Calculated properties

According to r²SCAN, Mn4SnTi (F-43m) has an energy above hull of 125 meV/atom, a cohesive energy of 3.50 eV/atom, a states at Fermi level of 0.85 per eV per atom, an unenhanced Sommerfeld coefficient of 12.06 mJ/(mol K²), a density of 7.32 g/cm³ and a formation energy with spin-orbit coupling of -0.026 eV/atom.
At the r²SCAN level, HfMo14Ta (Cmmm) shows an energy above hull of 18 meV/atom, a cohesive energy of 5.87 eV/atom, a states at Fermi level of 0.50 per eV per atom, an unenhanced Sommerfeld coefficient of 18.7 mJ/(mol K²), a density of 11.03 g/cm³ and a formation energy with spin-orbit coupling of -0.052 eV/atom.
According to PET-OMAD-S (machine-learned potential), RhTa (P4/nmm) has a lowest optical phonon at the zone centre (negative if imaginary) of 114.7 cm⁻¹, a mean linear thermal expansion coefficient at 300 K of 6.276 10⁻⁶/K, a mean Grüneisen parameter at 300 K of 1.616, a heat capacity at constant pressure at 300 K of 48.36 J/(mol K) and an entropy at 298.15 K of 74.34 J/(mol K).
According to r²SCAN, CS3Sc8Te4 (R-3m) has an energy above hull of 50 meV/atom, a cohesive energy of 5.17 eV/atom, a states at Fermi level of 0.37 per eV per atom, an unenhanced Sommerfeld coefficient of 13.9 mJ/(mol K²), a density of 4.92 g/cm³ and a formation energy with spin-orbit coupling of -1.555 eV/atom.
At the r²SCAN+rVV10 level, melt-quenched amorphous Si0.62Mg0.38O0.572N0.699 (remark: a learned potential made the glass) shows a vibrational entropy at 300 K of 1.55 k_B per atom and a zero-point energy of 97.8 meV/atom.
At the r²SCAN level, GaSc8Sn2 (C2/m) shows an energy above hull of 115 meV/atom, a cohesive energy of 4.18 eV/atom, a states at Fermi level of 0.86 per eV per atom, an unenhanced Sommerfeld coefficient of 22.4 mJ/(mol K²), a density of 4.33 g/cm³ and a formation energy with spin-orbit coupling of -0.405 eV/atom.
According to r²SCAN, Ca2Ni2Si (C2/c) has an energy above hull of 19 meV/atom, a cohesive energy of 4.05 eV/atom, a states at Fermi level of 0.51 per eV per atom, an unenhanced Sommerfeld coefficient of 6.00 mJ/(mol K²) and a density of 4.03 g/cm³.
According to PBEsol+DMFT, H2O5V2 (C2/m) has an electronic heat capacity coefficient γ of 47.484 mJ/(mol K²).
At the r²SCAN level, As2CaEu2OYb (Immm) shows an energy above hull of 4 meV/atom, a cohesive energy of 4.39 eV/atom, a states at Fermi level of 0.25 per eV per atom, an unenhanced Sommerfeld coefficient of 4.06 mJ/(mol K²), a density of 6.87 g/cm³ and a formation energy with spin-orbit coupling of -1.952 eV/atom.
According to r²SCAN, AcMnOTe2 (C2/m) has an energy above hull of 41 meV/atom, a cohesive energy of 4.67 eV/atom, a states at Fermi level of 0.22 per eV per atom, an unenhanced Sommerfeld coefficient of 2.55 mJ/(mol K²), a density of 7.51 g/cm³ and a formation energy with spin-orbit coupling of -1.839 eV/atom.
According to r²SCAN+DMFT at 600 K with a fixed double counting, CMn3V3 (Fd-3m) (double counting: fixed, bands: r2scan, kelvin: 600) has a magnetic ions' share of the states at the poorer edge of the gap by DMFT, taken as 0 if there is no gap or a wide band sets it of 0.00 % and an electronic heat capacity coefficient by DMFT of 32.9 mJ/(mol K²).
According to r²SCAN, YSc3C2Se2 (P3m1) has an energy above hull of 28 meV/atom, a cohesive energy of 5.93 eV/atom, a states at Fermi level of 0.03 per eV per atom, an unenhanced Sommerfeld coefficient of 0.64 mJ/(mol K²) and a density of 4.86 g/cm³.